When Heusler Co2MnSn (111) with a hexagonal LaGa2 (0001) overlayer is calculated with r2SCAN+rVV10, the interface separation energy is 4.81 J m⁻², the shortest film–substrate distance is 2.39 Å and the CPD is 0.27 eV.
When Lu2TeS2 [Immm] is calculated with HSE06, the theoretical band gap is 2.41 eV.
We ran r2SCAN on Y2S [P6_3mc] and found that its ρ_calc is 4.443 g/cm³, its mean nearest-neighbor separation is 2.734 Å, its a is 3.803 Å, its c is 12.53 Å and its mean distance between the yttrium site and the 3 closest atoms is 2.734 Å.
We ran r2SCAN with independent particles and HSE06's gap, at long wavelengths on Tl2SeBr4 [I4/mmm] (gap: HSE06, wavelength: 589, thickness: 500) and found that its zero-frequency IPA refractive index n(0) is 2.25 and its static birefringence Δn (IPA) is 0.412.
When Al3NiPt2Zr2Hf [Amm2] is calculated with HSE06, the theoretical band gap is 0.00 eV.
We ran HSE06 + spin-orbit coupling on Al0.125Ga0.875N/Al0.5625Ga0.4375N on Al0.6875Ga0.3125N(0001) (remark: this method failed a lab check: barrier for holes) and found that its valence band step from Al0.5625Ga0.4375N to Al0.125Ga0.875N is 0.400 eV.
When BiSm2O2 [I4/mmm] is calculated with r2SCAN, the real permittivity ε′ at 633 nm is 1.2 and the imaginary part of the dielectric function at 633 nm is 0.41.
When niobium pentaiodide [P-1] is calculated with B3LYP (remark: it relaxed far from the starting structure), the theoretical band gap is 2.24 eV. Experiment gives NbI5 (phase not stated) a band gap of 1.0 eV.
When the (100) surface of RuIrO4 [Cmmm] (ending in O over RuIrO2) is calculated with r2SCAN, the mean tensile surface stress (τ_11 + τ_22)/2 is 1.4 N/m.
We ran r2SCAN shifted to the HSE06 gap on CoInZrS3 [Cmcm] and found that its n(0) is 3.40, its clamped-ion dielectric permittivity ε(∞) is 11.6, its RI at 589 nm is 3.92, its long-wavelength birefringence is 0.488, its birefringence value (Δn) at λ = 589 nm is 0.285 and its direct-transition absorption onset at α = 1 × 10⁴ cm⁻¹ is 1.29 eV.
We ran r2SCAN on SnZn6Cu6 [Immm] and found that its width of the photon-energy range with hyperbolic dispersion is 0.00 eV and its mean interband ε″ (800–2500 nm) is 86.
When ordered ScHf0.75Ti0.25N2 [R-3m] is calculated with r2SCAN, the real permittivity ε′ at 633 nm is -4.4 and the imaginary part of the dielectric function at 633 nm is 1.5.
When PtPb2Bi2 [P4bm] is calculated with r2SCAN+rVV10, the shear modulus of elasticity is 16 GPa and the Young's modulus is 44 GPa.
When GaPt4Ti5 [P4/mmm] is calculated with r2SCAN, the elastic stiffness C11 is 362 GPa, the elastic stiffness C12 is 60.9 GPa, the elastic stiffness C13 is 128 GPa, the elastic stiffness C33 is 301 GPa, the elastic stiffness C44 is 112 GPa and the elastic stiffness C66 is 51.2 GPa.
When alpha-IrV [Cmmm] (uniaxial strain ∥ [010]: -1.2%) is calculated with r2SCAN, the minimum optical phonon frequency ω_min at the Γ point (imaginary modes negative) is 123.6 cm⁻¹.
When nickel digermanide [Cmce] is calculated with r2SCAN, the ρλ product along the least favorable axis is 21.7 ×10⁻¹⁶ Ω m².
We ran r2SCAN on YSO [Cm] and found that its enthalpy of formation is -2.54 eV atom⁻¹.
We ran r2SCAN+rVV10 on La6Sb2TeS3 [C2/m] and found that its Fermi-level density of states is 0.42 per eV per atom.
When the (10-10) facet of AlPtTh [P-62m] (12.5-Å-thick slab) is calculated with r2SCAN+SOC, the E_vac − E_F is 2.97 eV.
We ran r2SCAN+U on Ta2VO6 [C2/m] and found that its specific heat at constant volume at 298 K is 0.332 J/g·K.
When CoPd4Ni2Cu [P4mm] (-1% biaxial strain in the (001) plane) is calculated with HSE06 (remark: doubtful: it relaxed to a cell whose proportions differ from the given one's by over 8%), the magnetization M is 0.69 μB per atom.
When PtGe4 [P4/nbm] is calculated with r2SCAN, the average Bader charge of Pt is -1.04 e and the average Bader charge of Ge is 0.26 e.
When Cu4RbSe3 [P4/mmm] is calculated with r2SCAN, the principal EFG component V_zz at the Rb site is -2.27 ×10²¹ V/m², the EFG asymmetry parameter η at the Rb site is 0.00, the magnitude of C_Q(Rb) is 7.33 MHz, the frequency of the uppermost Rb NQR line is 3.66 MHz, the principal EFG component V_zz at the Cu site is -3.41 ×10²¹ V/m² and the EFG asymmetry parameter η at the Cu site is 0.16.
We ran r2SCAN+rVV10 on YAgNa2Cl6 [R3] and found that its Ag 4d orbital occupancy per atom is 9.9, its Ag 4d-band center vs. VBM (occupied states) is -1.26 eV, its Y 4d orbital occupancy per atom is 1.6, its Cl 3p orbital occupancy per atom is 5.6 and its Cl 3p-band center vs. VBM (occupied states) is -2.26 eV.